Computed values

At the EAM (force field) level, trigonal AuAg3 in P-3m1, No. 164 shows a unit cell volume (4 atoms) of 67.95 Å³ and a volume per atom of 16.99 Å³. According to r²SCAN, trigonal HgRa3Ge2O8 in P-3m1, No. 164 has a unit cell volume of 238.1 Å³, a number of formula units Z of 1 and a volume per atom of 17.01 Å³. At the MS-PBEl level, cubic SnPtTa6 in Pm-3, No. 200 shows a unit cell volume of 141.1 Å³ and a number of atoms in the cell of 8. At the r²SCAN level, trigonal AlPt6Ce2 in P-3m1, No. 164 shows a unit cell volume (9 atoms) of 166.4 Å³ and a volume per atom of 18.49 Å³.